r²SCAN+rVV10 predicts that amorphous Hf80Zr11Mg9 oxynitride with 35% N (remark: a learned potential made the glass) has a mass density of 9.03 g/cc.
r²SCAN gives SrLaMnN4 (P21/m) an energy above the ground-state hull of 71 meV per atom, a crystal binding energy relative to isolated atoms of 4.92 eV per atom and a ρ of 5.11 g/cc.
r²SCAN gives HfBa4O6 (No. 167) (for T = 300 K) a phononic part of the thermal conductivity for heat flow along the crystallographic a axis of 2.0 W/(m·K), a κ_lat (b axis) of 2.0 W/(m·K) and a c-axis phonon thermal conductivity kph of 3.0 W/(m·K).
r²SCAN gives CuPd2Ca2 (No. 71) a C11 of 126 GPa, a C12 of 75.7 GPa, a C13 of 37.3 GPa, a C22 of 127 GPa, a C23 of 40.3 GPa and a C33 of 110 GPa.
r²SCAN+rVV10 gives C2H6N10 (No. 2) an energy above the ground-state hull of 287 meV per atom, a crystal binding energy relative to isolated atoms of 4.21 eV per atom and a ρ of 1.70 g/cc.
PET-OMat-S (machine-learned potential) gives Ni2RuW (No. 119) a lowest optical phonon frequency at Γ (imaginary shown as negative) of 141.6 cm^-1.
r²SCAN predicts that Cs2GeBr5I (No. 107) (remark: doubtful) has an orientationally averaged effective hole mass (harmonic average) of 1.001 m0.
r²SCAN gives Bi2O2S (No. 164) a B/G ratio of 2.40, a longitudinal acoustic velocity of 4.36 km/s, a transverse sound velocity of 2.26 km/s, a mean sound velocity vm of 2.52 km/s, a Debye temperature (ΘD) of 284 K and a minimum lattice thermal conductivity of 0.71 W/(m·K).
r²SCAN gives Sn2Rh9Ta (No. 123) a volume-normalised absorption cross-section of a small spherical particle in water over 400–700 nm of 9.7 μm²/μm³ and a volume-normalised absorption cross-section of a small spherical particle in water over 700–1350 nm of 3.5 μm²/μm³.
r²SCAN gives PbAm2O2 (I4/mmm) a magnitude of the spin contribution to the lead magnetic moment in the presence of SOC of 0.18 μ_B, a magnitude of the spin contribution to the americium magnetic moment in the presence of SOC of 5.25 μ_B and a total spin moment M_spin with spin–orbit coupling (SOC) of 11.61 μB per formula unit.
r²SCAN+rVV10 predicts that K2NaGaSb2 (Ibam) has an unsigned quadrupole coupling constant (QCC) of Na of 1.87 MHz, a highest-frequency Na NQR line of 0.945 MHz, an electric field gradient Vzz at Ga of 0.67 ×10²¹ V/m², a ηQ(Ga) of 0.75, an unsigned quadrupole coupling constant (QCC) of Ga of 2.78 MHz and a highest-frequency Ga NQR line of 1.52 MHz.
r²SCAN with HSE06 band edges gives a substitutional Si impurity at the vanadium site (Si_V) in VZn2BiO6 (No. 2) (remark: further charges may be stable) an unpaired electron number in the q = 0 state of 1 and an unpaired electron number in the q = -1 state of 0.00.
r²SCAN predicts that Ga2Cu2MgY (No. 164) has an imaginary part of the interband dielectric function at 0.5 eV of 46, an imaginary part of the interband dielectric function at 0.75 eV of 41, an imaginary part of the interband dielectric function at 1 eV of 29, an imaginary part of the interband dielectric function at 1.25 eV of 26, an imaginary part of the interband dielectric function at 1.5 eV of 18 and an imaginary part of the interband dielectric function at 2 eV of 9.1.
r²SCAN gives Pu3LiK4O12 (No. 229) a Pu–O nearest-neighbor distance of 1.87 angstrom, a Li–O nearest-neighbor distance of 2.36 angstrom and a K–O nearest-neighbor distance of 2.99 angstrom.
r²SCAN + spin-orbit coupling predicts that InBi3Te6 (No. 160) (remark: The undoped crystal's own electrons and holes change the coefficient by 10 μV/K or more up to 10¹⁹ per cm³ at 300 K, up to 10²⁰ at 600 K and up to 10²⁰ at 900 K, and the second set's often at heavier doping and lower temperature too. Those values, of which some even have their sign reversed, hang on the gap, and on giving electrons and holes the same relaxation time. r2SCAN usually makes a gap too narrow. HSE06 gives these bands a gap of 0.03 eV) has a conductivity-to-relaxation-time ratio (undoped, a direction, 300 K) of 0.99 ×10¹⁸ per Ω m s, a conductivity-to-relaxation-time ratio (undoped, a direction, 600 K) of 2.7 ×10¹⁸ per Ω m s, a conductivity-to-relaxation-time ratio (undoped, a direction, 900 K) of 5.0 ×10¹⁸ per Ω m s, an undoped electrical conductivity over relaxation time along the c axis at 300 K of 0.22 ×10¹⁸ per Ω m s and an undoped electrical conductivity over relaxation time along the c axis at 600 K of 0.52 ×10¹⁸ per Ω m s.
optB88-vdW gives the neutral Sn vacancy (V_Sn) (site 2 of 2) in Sn2CdPb3Te6 (No. 6) (24-atom simulation cell, with respect to the elemental phases) (remark: doubtful: it includes the strain energy of another functional's geometry) an E_f of 1.19 eV.